crystal & space group & case & functional & result \\
\hline
rhombohedral lanthanum tungsten nitride & - & calculated at 600 K & r²SCAN & phonon frequency at 50% of cumulative κ_lat (grain size 100 nm) 106 cm-1; phonon frequency at 90% of cumulative κ_lat (grain size 100 nm) 400 cm-1 \\
CrTaO4 & I41md & - & r2SCAN+U & elastic tensor component C11 490 GPa; elastic tensor component C12 28.4 GPa; elastic tensor component C13 155 GPa; elastic tensor component C33 453 GPa; elastic tensor component C44 120 GPa; elastic tensor component C66 46.0 GPa \\
KIn2CrCl6 & P21/c & - & r2SCAN+U+rVV10 & valence-band effective DOS at room temperature 1.7e+20 cm⁻³; energy separation to the next valence band of the same spin 0.00 eV; magnitude of the VBM offset between spin channels 0.07 eV \\
Rh2HfIn & P4/mmm & - & r²SCAN & DOS at the Fermi level 0.40 per eV per atom \\